KBS2 in R-3c
functional: r2SCAN
bulk over shear modulus: 2.85
longitudinal sound speed: 3.72 km/s
transverse sound speed: 1.82 km/s
mean sound speed: 2.04 km/s
Debye temperature: 208 K
minimum lattice thermal conductivity: 0.48 W/(m K)

AlScN2 in P4/nmm, #129, pressure: 4.5 GPa
functional: PBEsol
lowest optical phonon at the zone centre (negative if imaginary): 191.9 cm⁻¹